First-principles data

Within r2SCAN, Ga3Y5 in P4/ncc, no. 130 is found to have an average atomic basin volume of yttrium from Bader analysis of 20.0 Å³ and an average atomic basin volume of gallium from Bader analysis of 35.4 Å³. Within r2SCAN+U, Pb2CeMnO6 in C2/m is found to have an average atomic basin volume of lead from Bader analysis of 20.2 Å³, an average atomic basin volume of cerium from Bader analysis of 15.0 Å³, an average atomic basin volume of manganese from Bader analysis of 6.7 Å³ and an average atomic basin volume of oxygen from Bader analysis of 12.5 Å³. Within r2SCAN+rVV10, F3GaH3N in Aem2, no. 39 is found to have an average atomic basin volume of gallium from Bader analysis of 6.7 Å³, an average atomic basin volume of nitrogen from Bader analysis of 13.7 Å³, an average atomic basin volume of hydrogen from Bader analysis of 2.7 Å³ and an average atomic basin volume of fluorine from Bader analysis of 14.0 Å³. Li3N4NaO12 in R32, no. 155 was studied in r2SCAN, where its average atomic basin volume of sodium from Bader analysis equals 8.5 Å³, its average atomic basin volume of lithium from Bader analysis equals 3.2 Å³, its average atomic basin volume of nitrogen from Bader analysis equals 5.4 Å³ and its average atomic basin volume of oxygen from Bader analysis equals 13.9 Å³.